Calculated properties

According to HSE, CaCu2O4 (Pmna) has a computed min. direct gap of 2.63 eV and a computed SOC-corrected band gap of 2.49 eV.